| compound | space group | case | theory | remark | result |
|---|---|---|---|---|---|
| rhombohedral In<sub>4</sub>GaAsSb<sub>4</sub> | R3m | at a pressure of 3 GPa | HISS | - | mean atomic volume 30 A^3/atom |
| Ti3Rh2IrGa3 | P-62m | - | r²SCAN | - | electric field gradient V<sub>zz</sub> at Ti -3.40 ×10²¹ V/m²; Ti quadrupolar asymmetry parameter η<sub>Q</sub> 0.45; abs(C<sub>Q</sub>) for Ti 20.3 MHz; highest nuclear quadrupole resonance frequency of titanium 4.26 MHz; electric field gradient V<sub>zz</sub> at Rh 2.88 ×10²¹ V/m²; Rh quadrupolar asymmetry parameter η<sub>Q</sub> 0.02 |
| orthorhombic Zr<sub>2</sub>FeNi intermetallic | Amm2 | - | r²SCAN | - | ΔH<sub>f</sub> -0.2 eV per atom |
| monoclinic copper tin chloride (Cu<sub>2</sub>Sn<sub>3</sub>Cl<sub>8</sub>) | C2/m | - | r2SCAN+rVV10 | - | energy above the ground-state hull 79 meV atom⁻¹; cohesive energy E<sub>c</sub> 3.20 eV per atom; crystallographic density D<sub>x</sub> 3.77 g/cc; SOC-corrected formation energy -0.952 eV per atom |
| cubic V<sub>2</sub>Mo intermetallic | Fd-3m | neutral antisite vanadium on the Mo sublattice, Mo-rich environment, 24 atoms per supercell | GGA-PBEsol | - | ΔE<sub>f</sub> 0.0 eV |
| tetragonal barium strontium bismuth phosphide (Ba<sub>2</sub>Sr<sub>5</sub>Bi<sub>3</sub>P<sub>2</sub>) | I4/mmm | - | r2SCAN+rVV10 | - | bare plasma frequency ω<sub>pl</sub> 1.57 eV; root mean square (RMS) electron velocity on the Fermi surface 3.31 ×10⁵ m/s; interconnect figure of merit ρλ 70.6 ×10⁻¹⁶ Ω m²; lowest plasma frequency ω<sub>p</sub> 0.94 eV; ħω_p (max) 1.81 eV; product of resistivity and electron mean free path along the most favourable axis 54.5 ×10⁻¹⁶ Ω m² |
| cubic nickel palladium sulfide (Ni<sub>5</sub>PdS<sub>8</sub>) | F-43m | - | r²SCAN | - | Bader partial charge averaged over Ni sites 0.70 e; Bader partial charge averaged over Pd sites 0.32 e; Bader partial charge averaged over S sites -0.48 e |
| LiFeSe2 | P3m1 | (10-12) surface | r2SCAN+rVV10 | may be polar | surface formation energy 0.3 J/m^2 |
| sulvanite copper niobium sulfide | P-43m | holes | HSE06 + SOC | - | thermoelectric power (TEP) at 600 K with doping of 1e+18 per cubic centimetre 690 uV/K; thermoelectric power (TEP) at 600 K with doping of 1e+19 per cubic centimetre 492 uV/K; thermoelectric power (TEP) at 600 K with doping of 1e+20 per cubic centimetre 298 uV/K; thermoelectric power (TEP) at 600 K with doping of 1e+21 per cubic centimetre 125 uV/K |
| monoclinic yttrium gallium copper oxide (YGa<sub>2</sub>Cu<sub>3</sub>O<sub>6</sub>) | C2/m | - | SCAN+rVV10 | - | mean atomic volume 12 A^3/atom |
| monoclinic barium titanium tantalum oxide (BaTiTa<sub>2</sub>O<sub>8</sub>) | C2/m | - | HSE | - | ΔH<sub>f</sub> -3.0 eV per atom |
| amorphous O-In-Ga-Zn (14.3 at.% In, 14.3 at.% Ga and 14.3 at.% Zn, balance O) | - | S substituting for O, average over sites | r²SCAN | the same calculation in HSE06 failed its lab check; a learned potential made the glass | transition level ε(1+/2+) measured from the VBM 1.15 eV; transition level ε(0/1+) measured from the VBM 0.09 eV; transition level ε(0/2+) measured from the VBM 0.62 eV |
| tetragonal Hf<sub>3</sub>Ga<sub>2</sub> intermetallic | P4/mbm | - | HISS | - | theoretical bandgap 0.0 eV |
| SrLaAsS | R3m | - | r2SCAN and r2SCAN+rVV10 | - | n<sub>o</sub> 2.839; refractive index n<sub>c</sub> (E ∥ c) 2.602 |
| trigonal terbium yttrium nitride (Tb<sub>5</sub>YN<sub>4</sub>) | P-3m1 | - | GGA-PBEsol | - | incompressibility 99 GPa |
| tetragonal Hf<sub>2</sub>TaIn intermetallic | P4/mmm | - | r²SCAN | - | average atomic basin volume of hafnium from Bader analysis 17.4 Å3; average atomic basin volume of tantalum from Bader analysis 23.1 Å3; average atomic basin volume of indium from Bader analysis 25.4 Å3 |